DFT results

Si₀.₈₉Al₀.₁₁O₁.₂₇₄N₀.₄₄₈ glass; a learned potential; density 2.534 g/cm³; number density 76.042 atoms/nm³; mean coordination of the cations 4.006
FeGa₂O₄ in I4₁/amd; r2SCAN+U; energy above hull 0.0 meV/atom; density 5.82 g/cm³
Sn(BF₄)F in Cc; r2SCAN+rVV10; energy of formation -2.83 eV/atom
Ca₅AgGa₂ in I4/mcm; r2SCAN; shear modulus 10.2 GPa; Young's modulus 27.6 GPa; Poisson ratio 0.35; density 3.16 g/cm³; hydrostatic bulk modulus 30.6 GPa; universal anisotropy index 6.9
Ni₃Sn(PO₄)₄ in Pm, (001) surface, O-terminated, with P, O, 2 O, Ni, Ni, 2 O, O, P, O, O, P, O, 2 O and Sn beneath, from the bulk band edges; HSE06 (remark: The electron affinity lies outside the usual range, so it may be wrong); surface ionization energy 9.16 eV
NZP-type RbZr₂(PO₄)₃, tantalum replacing zirconium (Ta(Zr)); HSE06; transition level above valence band (+1/0) 4.58 eV; transition level below conduction band (+1/0) 1.75 eV; transition level above valence band (0/-1) 5.82 eV; transition level below conduction band (0/-1) 0.51 eV
CaTeO3 in P21; r2SCAN; mean phonon frequency (Ca) 211 cm-1; mean phonon frequency (Te) 180 cm-1; mean phonon frequency (O) 403 cm-1
CuI in Pnma; HSE06+D3; net moment 0.00 μB/atom
Tl₂CdVF₆ in Fm3̄m; r2SCAN+U; sizes of spin moments (with spin-orbit coupling, V) 2.27 μB; net spin moment (with spin-orbit coupling) 3.00 μB per formula unit
LuTeH in P-6m2; r2SCAN+D4; mean electronic relative permittivity 10.06; long-wavelength refractive index (mean over directions) 3.172
Y2RuIr3Ge4 in P-4m2; r2SCAN; states at the Fermi level 0.44 per eV per atom
Ti₃TaIn₂ in P4/mmm, under 5 GPa pressure; r2SCAN; lowest optical phonon at the zone centre (negative if imaginary) 101.6 cm⁻¹
Cu₅O₂(AsO₄)₂ in P1̄; r2SCAN (remark: without LO-TO splitting); top optical phonon 824 cm-1
NiTh5Se4 in I4/m; r2SCAN+rVV10; states at Fermi level with spin-orbit coupling 0.64 per eV per atom
La2MnZrS6 in P21/c; HSE06; calculated band gap 2.25 eV
LaIrIn2 in Cmcm; r2SCAN; interband ε2 (3 eV) 19; interband ε2 (5 eV) 9.2